Computed values

r2SCAN run on Cu2MgGeTe4 (space group I-42m) finished: density = 5.36 g/cm³, energy above competing phases = 28 meV/atom, cohesive energy = 3.14 eV/atom
r2SCAN run on tetragonal Zr₂Co (space group I4/mmm) finished: density = 7.143 g/cm³, mean distance to the nearest neighbour = 2.795 Å, lattice constant a = 3.223 Å, lattice constant c = 10.81 Å, mean distance from Co to its 8 nearest neighbours = 2.795 Å